compound; case; method; E(compound) − E(competing-phase mixture) in PBEsol [meV per atom]
Ti2Ni-type Hf2Co; compare: mixture; PBEsol against the same mixture relaxed again; -32